We ran r²SCAN+rVV10 on C7H9N3O (P21/c) and found that its ΔE_hull is 178 meV atom⁻¹, its cohesive energy Ec is 4.78 eV/atom and its crystallographic density Dx is 1.39 g/cm3. When Ta2W3Mo4 (P-3m1) is calculated with r2SCAN, the shear modulus of elasticity is 126 GPa, the Young's modulus (Y) is 328 GPa, the Poisson coefficient is 0.30, the crystallographic density Dx is 14.8 g/cm3, the bulk modulus (K) is 276 GPa and the A^U is 0.23. When Sr2CoFeO6 (I4/mmm) is calculated with HSE06, the largest absolute integrated magnetization in any Fe atomic sphere is 3.25 Bohr magnetons, the largest absolute integrated magnetization in any Co atomic sphere is 2.64 Bohr magnetons and the largest absolute integrated magnetization in any O atomic sphere is 0.16 Bohr magnetons. We ran MACE-MPA-0 (machine-learned potential) on AgCa2AlTe4 (I-42m) and found that its single-crystal elastic constant C44 is 7.89 GPa, its νH is 0.401, its longitudinal wave speed cL in a polycrystal is 3.248 km/s, its transverse sound velocity vt of the polycrystalline aggregate is 1.322 km/s and its Debye characteristic temperature from elastic data is 132.2 K.